First-principles data

With r2SCAN+rVV10, we obtain for BaCu2ZrSe4 (I222) a theoretical band gap of 1.2 eV.

Calculations on C12H14Cl2N6O4 (P-1) with DFT-HSE06 yield a theoretical band gap of 3.6 eV.

With revM06, we obtain for Cd3Zn2Te4Se (Cm) (at a pressure of 3 GPa) a theoretical band gap of 3.1 eV.

With DFT-r2SCAN, we obtain for TlAgCu2F8 (I422) a theoretical band gap of 1.0 eV.

Calculations on KBiPdCl6 (P312) with DFT-HSE06 yield a theoretical band gap of 2.7 eV.

With an optimally tuned hybrid with spin-orbit coupling, we obtain for Zn2AsI (I-42d) a theoretical band gap of 2.5 eV.

Measurements on KSb (P21/c) find a band gap of 0.9 eV. With r2SCANh, we obtain for KSb (P21/c) (on the r2SCAN+rVV10 structure) a theoretical band gap of 1.4 eV.

Calculations on HoAl3(BO3)4 (holmium aluminium borate) (R32) with DFT-HSE06 (remark: 4f levels left out) yield a theoretical band gap of 7.5 eV.

With DFT-HSE06, we obtain for FeGeSi (Cmce) a theoretical band gap of 1.3 eV.

With HSE06+D3, we obtain for beta-acetonitrile (ethanenitrile) (under uniaxial strain of +4.5% in the [010] direction) a theoretical band gap of 8.1 eV.

With HSE06+D3(BJ), we obtain for Bi3SbTe4S2 (Pm) a theoretical band gap of 0.4 eV.

With DFT-HSE06, we obtain for Cs4Ca2Cl4IBr3 (Amm2) (under uniaxial strain of -1% in the [010] direction) a theoretical band gap of 5.5 eV.

As measured, unstrained TaV2 (C-15, Fd-3m) has a band gap of 0 eV (a metal, no gap). Calculations on C15 Laves phase TaV2 (under uniaxial strain of -3% in the [110] direction) with HISS yield a theoretical band gap of 0.0 eV.

With r2SCANh, we obtain for LaCuSnS3 (P21/m) (ε_biax = -2% in the (001) plane) a theoretical band gap of 2.0 eV.

Calculations on Hf2GaAl6 (C2/m) with DFT-r2SCAN yield a theoretical band gap of 0.0 eV.

Calculations on LiZn2InO4 (I-42m) with GW (G0W0 from HSE06) yield a theoretical band gap of 3.3 eV.